Computed values

r²SCAN+rVV10 run on ZnGaSbTe (space group R3m), (01-18) surface finished: surface formation energy = 0.56 J/m²
MACE-MPA-0 (machine-learned potential) run on Fe₄CoPt₂Ni (space group P4mm, No. 99), (110) surface, 5.7 Å thick film finished: surface formation energy = 2.10 J/m²
WC run on NaCdAs (space group Pnma, No. 62), (001) surface, 8.0 Å thick film finished: surface formation energy = 0.59 J/m²
PBEsol run on Ba₄SbS₂ (space group Cmcm, No. 63), (010) surface, 14.6 Å thick film finished: surface formation energy = 0.49 J/m²